## cubic AgF (Pm-3m, No. 221)
r²SCAN+SOC results
remark: The undoped crystal's own electrons and holes change the coefficient by 10 μV/K or more up to 10²¹ per cm³ at 300 K, up to 10²¹ at 600 K and up to 10²¹ at 900 K, and the second set's often at heavier doping and lower temperature too. Those values, of which some even have their sign reversed, hang on the overlap, and on giving electrons and holes the same relaxation time. r2SCAN can close a real gap. HSE06 gives these bands a gap of 1.18 eV
undoped Seebeck coefficient (300 K): -23 μV/K
undoped Seebeck coefficient (600 K): -34 μV/K
undoped Seebeck coefficient (900 K): -39 μV/K

## rhombohedral Cd₄ZnO₅ (R3m, No. 160)
r²SCAN+SOC results
remark: The undoped crystal's own electrons and holes change the coefficient by 10 μV/K or more up to 10¹⁹ per cm³ at 300 K, up to 10²⁰ at 600 K and up to 10²⁰ at 900 K, and the second set's often at heavier doping and lower temperature too. Those values, of which some even have their sign reversed, hang on the gap, and on giving electrons and holes the same relaxation time. r2SCAN usually makes a gap too narrow
undoped conductivity over relaxation time (300 K): 0.19 ×10¹⁸ per Ω m s
undoped conductivity over relaxation time (600 K): 1.2 ×10¹⁸ per Ω m s
undoped conductivity over relaxation time (900 K): 2.7 ×10¹⁸ per Ω m s

## triclinic Cu₃ZnV₄O₁₄ (P1, No. 1)
r²SCAN results
electron mass (at 6° from c): 2.2 m_e
electron mass (at 6° from [1−10]): 3.0 m_e
electron mass (at 19° from [110]): 15 m_e

## orthorhombic Y₅Ga₂Bi₂ (Cmce, No. 64)
r²SCAN+rVV10 results
shear modulus: 35.1 GPa
Young's modulus: 89.2 GPa
Poisson ratio: 0.27
density: 6.78 g/cm³
hydrostatic bulk modulus: 64.7 GPa
universal anisotropy index: 0.75

## monoclinic CaY₂HfN₄ (P2/m, No. 10)
r²SCAN results
quadrupole coupling size (Hf): 1430 MHz
highest NQR line (Hf): 304 MHz

## monoclinic BaYZnAg₃ (Cc, No. 9)
GGA-PBEsol results
density of states within about 0.4 eV of the Fermi level: 0.640 states/eV per atom
highest zone-centre vibration of the computed cell: 170.9 cm⁻¹

## tetragonal ScPSe (P4/nmm, No. 129)
r²SCAN results
field gradient Vzz (Se): -0.93 ×10²¹ V/m²
field gradient's asymmetry (Se): 0.00

## cubic In₄GeS₄ (Pa-3, No. 205), (100) slab, In-terminated, with In and 2 S beneath
r²SCAN results
filled surface states above valence top: 0.36 eV
tensile surface stress averaged over directions: -0.2 N/m

## Mg4HfN4 (Cmcm)
HSE results
calculated least direct gap: 2.92 eV
calculated band gap with spin-orbit coupling: 2.87 eV

## cubic KY₃F₁₀ (Fm-3m, No. 225)
r²SCAN results
elastic constant (C11): 152 GPa
elastic constant (C12): 65.1 GPa
elastic constant (C44): 47.9 GPa

## hexagonal Mn₂CoPo₃ (P6₃/mcm, No. 193)
r²SCAN results
magnetisation μ0M in r2SCAN: 0.00 T

## orthorhombic La₂Pd₃ZnGe₄ (C222, No. 21)
r²SCAN results
lattice constant a: 6.128 Å
lattice constant b: 6.148 Å
lattice constant c: 10.36 Å